Q: What does r2SCAN give for Sr4CaO5 (R-3m)?
A: The unit cell volume (hexagonal axes) is 493.8 Å³, the number of atoms in the cell is 30 and the volume per atom is 16.46 Å³.